formula, space group, case, functional, result
La3AsS6, "Cmc21, No. 36", absolute temperature 600 K, r2SCAN+rVV10, C_V 1.50 MJ/(m³ K); size of cubic forces relative to harmonic forces in per cent for classical thermal motion 27
SCBO, "I-42m, No. 121", absolute temperature 300 K, r2SCAN, C_V 2.26 MJ/(m³ K)
SrK2P2O6, "C2/m, No. 12", absolute temperature 300 K, r2SCAN, C_V 1.94 MJ/(m³ K)
MgH2Se2O8, "P21/c, No. 14", absolute temperature 300 K, r2SCAN, C_V 2.16 MJ/(m³ K)
K2Ni(CO3)2·4H2O, "P21/c, No. 14", absolute temperature 300 K, r2SCAN+U+rVV10, C_V 2.21 MJ/(m³ K)
MoCaN3, "C2/m, No. 12", absolute temperature 600 K, r2SCAN, C_V 2.70 MJ/(m³ K)
Sm3ReO7, Amm2, at 600 K, r2SCAN, C_V 2.84 MJ/(m³ K)
lithium dihydrogen phosphate, "Pna21, No. 33", absolute temperature 300 K, r2SCAN, C_V 2.14 MJ/(m³ K)
GaPO3S, "P1, No. 1", absolute temperature 600 K, r2SCAN, C_V 2.18 MJ/(m³ K)
SmTiO3Cl, C2/m, at 300 K, r2SCAN, C_V 2.14 MJ/(m³ K); size of cubic forces relative to harmonic forces in per cent for classical thermal motion 15
Ti2Pr2O5S2, "I4/mmm, No. 139", absolute temperature 300 K, r2SCAN, C_V 2.14 MJ/(m³ K); size of cubic forces relative to harmonic forces in per cent for classical thermal motion 15
SrMo3O14P2, "P21/m, No. 11", absolute temperature 300 K, r2SCAN+U, C_V 2.16 MJ/(m³ K)
CoMgP4O12, "C2/c, No. 15", absolute temperature 300 K, r2SCAN+U, C_V 2.20 MJ/(m³ K)